Calculated properties

[HSE06 with PBEsol spin-orbit shift] WSe2, doped with 10^20.5 cm⁻³ Nb, grown at 1100 °C with anion share 0.5 and 10^0 bar of hydrogen, annealed at 800 °C: EA − EV = 0.139 eV
[VASP (PBEsol)] 4H polytype of SiC containing 10^16.7 Mg dopant atoms/cm³ after growth at 1550 °C in a 10^−1 bar hydrogen ambient with anion share 1 (remark: hydrogen from H2 or its compound with the anion, whichever gives it the lower chemical potential): EA − EV = 0.303 eV, dopant chemical potential relative to saturation = 0.581 eV
[our DFT code (r2SCAN)] Si, doped with 10^20.4 cm⁻³ Cd, grown at 650 °C: EA − EV = 0.150 eV, dopant chemical potential relative to saturation = 1.91 eV
[HSE (25% exact exchange, 33% in cubic BN)] 900 °C-annealed BAs with a BP content of 15% and beryllium doping of 10^18.65 cm⁻³ (growth conditions: 900 °C, anion share 0.5, 10^−2 bar hydrogen): EA − EV = 0.0538 eV
[HSE06 with PBEsol spin-orbit shift and charged-cell correction] 4H-SiC grown at T = 1900 °C with anion share 0.8 and doped with Al to 10^19.25 cm^-3: EA − EV = 0.213 eV
[HSE (33% exchange) with PBEsol spin-orbit shift] 400 °C-annealed ZnTe with a CdTe content of 10% and phosphorus doping of 10^17.9 cm⁻³ (growth conditions: 950 °C, anion share 0.48, 10^−1 bar hydrogen): EA − EV = 0.0452 eV
[HSE (33% exact exchange) with Kumagai-Oba correction] GaAs, doped with 10^20.18 cm⁻³ Be, grown at 900 °C with anion share 0.6: EA − EV = 0.0205 eV
[HSE06 with PBEsol spin-orbit shift] Nb-doped WS2 (10^20.65 cm⁻³) grown at 1100 °C with an anion share of 0.7: EA − EV = 0.177 eV
[VASP (PBEsol with hybrid band edges)] c-GaN with 10^16.5 cm⁻³ of Mg incorporated during growth (1400 °C, anion share 1, 10^−1 bar hydrogen) and a subsequent anneal at 900 °C (remark: hydrogen from H2 or its compound with the anion, whichever gives it the lower chemical potential): EA − EV = 0.127 eV
[HSE (25% exact exchange, 33% in cubic BN)] BP, doped with 10^19.55 cm⁻³ Be, grown at 1100 °C with anion share 0.2: EA − EV = 0.0820 eV
[VASP (PBEsol with hybrid band edges)] 750 °C-annealed GeO2 with a SnO2 content of 5% and indium doping of 10^18.6 cm⁻³ (growth conditions: 800 °C, anion share 1, 10^−1 bar hydrogen) (remark: hydrogen from H2 or its compound with the anion, whichever gives it the lower chemical potential): EA − EV = 0.118 eV
[HSE06 with PBEsol spin-orbit shift] GaSe grown at 900 °C and anion share 1 with Cd and O doping concentrations of 10^18.3 and 10^20.3 cm⁻³: EA − EV = 0.256 eV
[our DFT code (r2SCAN)] diamond (C) containing 10^19.1 Be atoms/cm³ after growth at 1700 °C: EA − EV = 0.826 eV, dopant chemical potential relative to saturation = 3.34 eV